DFT results

At the PBEsol level, intermetallic Fe5PtPdNi (Immm, no. 71) shows a conventional cell volume of 391.0 Å³ and a number of atoms in the cell of 32.
At the HSE06+D3 level, NaSnI3 (sodium tin iodide) (Cmc21, no. 36) shows a conventional cell volume of 734.4 Å³, a number of formula units Z of 4 and a volume per atom of 36.72 Å³.
According to r2SCAN, V2InC (P63/mmc) has a conventional cell volume (8 atoms) of 106.1 Å³.
At the r2SCAN+rVV10 level, C16H9CrMnO7 (P-1, no. 2) shows a conventional cell volume (Z = 2) of 755.5 Å³.
According to Stillinger-Weber (force field), HgZn2STe2 (Cm) has a conventional cell volume (12 atoms) of 320.4 Å³.
At the PBE level, B3 zinc oxide shows a conventional cell volume of 97.48 Å³ and a number of formula units Z of 4.
At the r2SCAN level, Al2In2N2PAs (Cm, no. 8) shows a conventional cell volume of 287.6 Å³, a number of atoms in the cell of 16 and a volume per atom of 17.98 Å³.
According to PET-OMAD-S (machine-learned potential), intermetallic SrScAu2Ga2 (P-3m1, no. 164) has a conventional cell volume (Z = 1) of 126.7 Å³.